Calculated properties

* monoclinic Lu₃MgZrN₅ (space group Cm), element: Mg: r2SCAN, harmonic, at constant volume harmonic heat capacity at 298 K by r2SCAN 200 J/(mol K)
* tetragonal Rh₅Co (space group P4/mmm), -3% uniaxial strain along [001]: PBEsol+DMFT electronic heat capacity coefficient γ 39.906 mJ/(mol K²)
* RuCo2Ni2RhAl6 (space group Pmm2): PBEsol+DMFT electronic heat capacity coefficient γ 18.01 mJ/(mol K²)
* monoclinic Nb₆C₂ON₃ (space group Cm): PBEsol+DMFT electronic heat capacity coefficient γ 5.00 mJ/(mol K²)
* Pd3In2Sn3 (space group R-3m): PBEsol+DMFT electronic heat capacity coefficient γ 6.200 mJ/(mol K²)
* tetragonal TaPd₄Zn₅ (space group P4/mmm): r2SCAN energy above hull 45 meV/atom, cohesive energy 3.63 eV/atom, states at Fermi level 0.30 per eV per atom, unenhanced Sommerfeld coefficient 7.2 mJ/(mol K²), density 10.85 g/cm³, formation energy with spin-orbit coupling -0.457 eV/atom
* orthorhombic TbReCo (space group Cmcm): r2SCAN, quasi-harmonic to first order, at constant pressure, with the electrons' part, if any heat capacity at constant pressure at 300 K by r2SCAN 74.1 J/(mol K)
* orthorhombic Y₅ScIr₃Pd₃ (space group Imm2): PBEsol+DMFT electronic heat capacity coefficient γ 14.53 mJ/(mol K²)
* kieserite (MgSO₄·H₂O): r2SCAN isochoric heat capacity (50 K) 16.2 J/(mol K), isochoric heat capacity (100 K) 47.7 J/(mol K), isochoric heat capacity (200 K) 93.6 J/(mol K), isochoric heat capacity (298 K) 124.2 J/(mol K), isochoric heat capacity (600 K) 171.9 J/(mol K), isochoric heat capacity (1000 K) 195.3 J/(mol K); vs experimental value: heat capacity = 33 cal/(mol K) for MgSO4(H2O) (282 K)
* tetragonal Sr₄Rh₂Au₂CN (space group I4/mmm): PBEsol+DMFT electronic heat capacity coefficient γ 7.47 mJ/(mol K²)
* Nb5Si3 (space group P63/mcm): r2SCAN energy above hull 107 meV/atom, cohesive energy 6.40 eV/atom, states at Fermi level 0.51 per eV per atom, unenhanced Sommerfeld coefficient 9.68 mJ/(mol K²), density 7.02 g/cm³; vs experimental value: density = 7.05 g/cm³ (hexagonal, stabilized by carbon, nitrogen and boron)
* orthorhombic CaNi₂Ga₃ (space group Cmcm): r2SCAN energy above hull 0.0 meV/atom, cohesive energy 3.83 eV/atom, states at Fermi level 0.48 per eV per atom, unenhanced Sommerfeld coefficient 6.84 mJ/(mol K²), density 6.28 g/cm³
* tetragonal Ir₃InGa₂ (space group P4/mmm): r2SCAN energy above hull 14 meV/atom, cohesive energy 5.27 eV/atom, states at Fermi level 0.29 per eV per atom, unenhanced Sommerfeld coefficient 4.08 mJ/(mol K²), density 15.51 g/cm³, formation energy with spin-orbit coupling -0.333 eV/atom
* hexagonal Sc₃Mg₂Pd₃ (space group P6₃/mcm): r2SCAN energy above hull 1 meV/atom, cohesive energy 4.17 eV/atom, states at Fermi level 0.84 per eV per atom, unenhanced Sommerfeld coefficient 15.84 mJ/(mol K²), density 5.56 g/cm³
* monoclinic KSb₂ (space group C2/m): r2SCAN+rVV10 isochoric heat capacity (50 K) 41.4 J/(mol K), isochoric heat capacity (100 K) 62.4 J/(mol K), isochoric heat capacity (200 K) 71.4 J/(mol K), isochoric heat capacity (298 K) 73.2 J/(mol K), isochoric heat capacity (600 K) 74.4 J/(mol K), isochoric heat capacity (1000 K) 74.7 J/(mol K)
* rhombohedral K₃VBr₆ (space group R-3c): r2SCAN+U+rVV10 isochoric heat capacity (50 K) 126 J/(mol K), isochoric heat capacity (100 K) 198 J/(mol K), isochoric heat capacity (200 K) 234 J/(mol K), isochoric heat capacity (298 K) 242 J/(mol K), isochoric heat capacity (600 K) 248 J/(mol K), isochoric heat capacity (1000 K) 249 J/(mol K)
* La2PtTe (space group P63/mmc): r2SCAN+rVV10 energy above hull 45 meV/atom, cohesive energy 5.77 eV/atom, states at Fermi level 0.33 per eV per atom, unenhanced Sommerfeld coefficient 3.12 mJ/(mol K²), density 8.07 g/cm³, formation energy with spin-orbit coupling -1.479 eV/atom
* hexagonal Ru₆Ge₂Si (space group P-62m): PBEsol+DMFT electronic heat capacity coefficient γ 32.355 mJ/(mol K²)
* tetragonal NiRh₄Pd (space group P4/mmm): r2SCAN energy above hull 71 meV/atom, cohesive energy 5.02 eV/atom, states at Fermi level 1.43 per eV per atom, unenhanced Sommerfeld coefficient 20.16 mJ/(mol K²), density 11.8 g/cm³
* Ni₂In₃ with 2 of 12 In atoms replaced by Pb: r2SCAN (remark: it fails the test of stability) volume change on forming from the elements -11.7 %, heat of formation -0.141 eV/atom, energy above competing phases 0.060 eV/atom
* orthorhombic Mg₆Pd (space group Cmcm): r2SCAN energy above hull 6 meV/atom, cohesive energy 2.29 eV/atom, states at Fermi level 0.35 per eV per atom, unenhanced Sommerfeld coefficient 5.81 mJ/(mol K²), density 2.89 g/cm³
* orthorhombic Sc₄PtGa₃ (space group Pmm2): r2SCAN energy above hull 20 meV/atom, cohesive energy 4.63 eV/atom, states at Fermi level 0.57 per eV per atom, unenhanced Sommerfeld coefficient 10.72 mJ/(mol K²), density 6.28 g/cm³, formation energy with spin-orbit coupling -0.837 eV/atom
* SrCuInTe3 (space group P21/m): r2SCAN+rVV10 isochoric heat capacity (50 K) 81.0 J/(mol K), isochoric heat capacity (100 K) 124.8 J/(mol K), isochoric heat capacity (200 K) 142.8 J/(mol K), isochoric heat capacity (298 K) 146.4 J/(mol K), isochoric heat capacity (600 K) 148.8 J/(mol K), isochoric heat capacity (1000 K) 149.4 J/(mol K)
* tetragonal CrPd₂Pt₅ (space group I4/mmm): r2SCAN energy above hull 0.0 meV/atom, cohesive energy 5.21 eV/atom, states at Fermi level 1.34 per eV per atom, unenhanced Sommerfeld coefficient 25.28 mJ/(mol K²), density 17.21 g/cm³, formation energy with spin-orbit coupling -0.195 eV/atom
* Mg3Rh3CuGa2 (space group P-62m): r2SCAN energy above hull 109 meV/atom, cohesive energy 3.91 eV/atom, states at Fermi level 0.30 per eV per atom, unenhanced Sommerfeld coefficient 6.30 mJ/(mol K²), density 7.43 g/cm³
* chalcopyrite MgGeP₂: first-order quasi-harmonic phonons in HSE06 (with r2SCAN's k-mesh correction) mean linear thermal expansion at 300 K by HSE06 4.2 10⁻⁶/K, mean linear thermal expansion from 300 to 1000 K by HSE06 5.2 10⁻⁶/K, mean Grüneisen parameter at 300 K by HSE06 0.55, thermal pressure coefficient at 300 K by HSE06 0.90 MPa/K, Reuss bulk modulus at 300 K by HSE06 70.3 GPa, heat capacity at constant pressure at 300 K by HSE06 86.8 J/(mol K)
* γ-CuTi-type TiAg: PBEsol+DMFT electronic heat capacity coefficient γ 1.880 mJ/(mol K²)
* rhombohedral PdPt₂Si₄ (space group R-3m): PBEsol+DMFT electronic heat capacity coefficient γ 5.460 mJ/(mol K²)
* orthorhombic Li₂O₂ (space group Pnnm), element: Li: harmonic phonons in HSE06 (as a correction to r2SCAN's) ratio of the lowest phonon gap's upper edge to its lower (1 if there is no gap) by HSE06 1.41, zero-point energy by HSE06 75.9 meV per atom, vibrational entropy at 298 K by HSE06 62.0 J/(mol K), harmonic heat capacity at 298 K by HSE06 72.4 J/(mol K), mean frequency of Li's vibrations by HSE06 423 cm⁻¹, mean force constant of Li by HSE06 80 N/m; vs experimental value: Li2O2 (P63/mmc): heat capacity = 70.6 J/(mol K) (298 K); Li2O2 (hexagonal, P63/mmc): standard entropy = 58.2 J/(mol K) (298 K)
* cubic CoRhZnSn (space group F-43m): r2SCAN energy above hull 93 meV/atom, cohesive energy 3.95 eV/atom, states at Fermi level 0.28 per eV per atom, unenhanced Sommerfeld coefficient 2.64 mJ/(mol K²), density 9.98 g/cm³, formation energy with spin-orbit coupling -0.223 eV/atom
* orthorhombic ScRhIn (space group Cmcm): r2SCAN energy above hull 73 meV/atom, cohesive energy 4.71 eV/atom, states at Fermi level 0.54 per eV per atom, unenhanced Sommerfeld coefficient 3.81 mJ/(mol K²), density 7.72 g/cm³
* orthorhombic RhCu₂Al₄ (space group Cmmm): r2SCAN energy above hull 0.0 meV/atom, cohesive energy 4.48 eV/atom, states at Fermi level 0.24 per eV per atom, unenhanced Sommerfeld coefficient 3.92 mJ/(mol K²), density 5.63 g/cm³